Simulation summary

* Mg₇Zn₂As₂Te₆ (#164): DD-r2SCANH with spin-orbit coupling calculated bandgap energy 1.6 eV
* Ca₃ZnCoO₆ (#15): r2SCAN+U calculated minimum direct band gap 1.64 eV
* Ga₂Te₂Se (#9), conduction electrons: r2SCAN+SOC Seebeck coefficient (1e+18 cm⁻³ doping, 600 K) -581 μV K⁻¹, Seebeck coefficient (1e+19 cm⁻³ doping, 600 K) -389 μV K⁻¹, Seebeck coefficient (1e+20 cm⁻³ doping, 600 K) -234 μV K⁻¹, Seebeck coefficient (1e+21 cm⁻³ doping, 600 K) -115 μV K⁻¹
* ordered CdGe₀.₅Si₀.₅As₂ (#82): r2SCAN+rVV10 √⟨u²⟩ per Cartesian component for Cd at 298 K 0.127 Å, √⟨u²⟩ per Cartesian component for Ge at 298 K 0.095 Å, √⟨u²⟩ per Cartesian component for Si at 298 K 0.093 Å, √⟨u²⟩ per Cartesian component for As at 298 K 0.100 Å
* Cs₂RbPaSe₄ (#10), 300 K: r2SCAN+rVV10 intragranular κ_lat along the a axis (grain size 100 nm) 0.47 W m-1 K-1, κ_L along b in a single 100 nm grain 0.83 W m-1 K-1, grain-interior phonon thermal conductivity parallel to c at 100 nm grain size 0.53 W m-1 K-1
* SrRu₂GeAs (#107): PET-OMat-S (machine-learned potential) V/N 20 Å3/atom
* Ag₃CoF₆ (#14): r2SCAN+U electron DOS mass m_de 24 mₑ, CB effective density of states at 300 K 2.9e+21 per cm³, energy separation to the next conduction band of the same spin 0.02 eV, m_h* 14 mₑ, hole density-of-states effective mass 15 mₑ, effective valence band density of states (300 K) 1.4e+21 per cm³
* CaMn2ZrO6 (R3): r2SCAN+SOC spin magnetization μ₀M 0.80 T